First-principles data

Calculations on Zn2GeSiAs4 (I-42m, tetragonal) with r2SCAN + SOC (remark: The undoped crystal's own electrons and holes change the coefficient by 10 μV/K or more up to 10¹⁹ per cm³ at 300 K, up to 10²⁰ at 600 K and up to 10²⁰ at 900 K, and the second set's often at heavier doping and lower temperature too. Those values, of which some even have their sign reversed, hang on the overlap, and on giving electrons and holes the same relaxation time. r2SCAN can close a real gap. HSE06 gives these bands a gap of 0.35 eV) yield a undoped conductivity over relaxation time (a, 300 K) of 1.2 ×10¹⁸ per Ω m s, a undoped conductivity over relaxation time (a, 600 K) of 3.6 ×10¹⁸ per Ω m s, a undoped conductivity over relaxation time (a, 900 K) of 7.2 ×10¹⁸ per Ω m s, a undoped conductivity over relaxation time (c, 300 K) of 0.78 ×10¹⁸ per Ω m s, a undoped conductivity over relaxation time (c, 600 K) of 2.4 ×10¹⁸ per Ω m s and a undoped conductivity over relaxation time (c, 900 K) of 4.7 ×10¹⁸ per Ω m s.
Calculations on CeOCl (P4/nmm) with r2SCAN+U yield a bulk over shear modulus of 2.00, a longitudinal sound speed of 4.81 km/s, a transverse sound speed of 2.63 km/s, a mean sound speed of 2.94 km/s, a Debye temperature of 327 K and a minimum lattice thermal conductivity of 0.78 W/(m K).
With PET-OMat-S (machine-learned potential), we obtain for NiAs-type PtSn (P63/mmc) (+1.5% biaxial strain in the (0001) plane, other dimensions held) a lowest optical phonon at the zone centre (negative if imaginary) of 67.45 cm⁻¹.
With HSE06 + SOC, we obtain for the In0.5Al0.25Ga0.25As–AlSb0.0625As0.9375 heterointerface, coherently strained to (001)-oriented InP an electron barrier from the first layer into the second of 0.389 eV, a hole barrier from the first layer into the second of 0.157 eV, a computed first layer's gap of 1.013 eV and a computed second layer's gap of 1.559 eV.
Calculations on Dy2Co(SO4)2(TeO3)2 (P-1, triclinic) with r2SCAN+U yield an isochoric specific heat at 298 K of 0.399 J/(g K).
With r²SCAN, we obtain for La2SnS5 (Pbam, orthorhombic) (evaluated at temperature T = 300 K) a median speed (heat carriers along the best direction) of 2.1 km/s and a median lifetime (heat carriers along the best direction) of 5.1 ps.
With r²SCAN, we obtain for Ba2LaPuO6 (P2_1/c, monoclinic) a formation energy of -3.30 eV/atom.
With r²SCAN, we obtain for Sc4AsSe3 (Cmmm, orthorhombic) a longest distance from Se to its first shell of neighbours of 2.821 Å.
With HSE06, we obtain for ordered Ga0.2Al0.8Sb (R3m, rhombohedral) a computed least direct gap of 1.33 eV and a computed band gap with spin-orbit coupling of 1.12 eV. Experiment gives Ga0.2Al0.8Sb (alloy, F-43m) a band gap of 1.49 eV (300 K, cast ingot, p-type 8.6e17 to 2.8e18 cm-3, optical).
With r²SCAN, we obtain for Ba2TiPdO6 (Fm-3m, cubic) a lowest optical phonon at the zone centre (negative if imaginary) of 133.1 cm⁻¹, a mean lattice thermal conductivity at 300 K of 5.890 W/(m K) and a mean lattice thermal conductivity at 300 K with a single isotope of each element of 5.925 W/(m K).
Calculations on a CaY2Zn2(101) slab (P4/mbm, tetragonal) (slab thickness = 11.8 Å) with LDA yield a work function of 3.17 eV.
Calculations on AgHgRhF6 (P-31c, trigonal) with HSE06 yield a computed least direct gap of 2.54 eV, a computed band gap with spin-orbit coupling of 2.48 eV and a computed least direct gap with spin-orbit coupling of 2.48 eV.